DFT results

[DFT (r2SCAN)] cubic Ga7Pd3 (No. 229): volume of the conventional unit cell = 677.4 Å³, number of atoms in the cell = 40, volume per atom = 16.93 Å³
[DFT (r2SCAN)] tetragonal GeNi6Si (No. 123): volume of the unit cell = 85.68 Å³, number of atoms in the cell = 8, volume per atom = 10.71 Å³